{"compound": "ordered Si0.125Ge0.875", "space_group": "P-43m", "method": "DFT-PBEsol", "linear CTE α_avg (300 K) [ppm/°C]": 5.720, "Grüneisen parameter at 300 K": 0.725, "C_p at 300 K [J/(mol K)]": 22.82, "standard entropy at 298.15 K [J/(mol K)]": 30.54}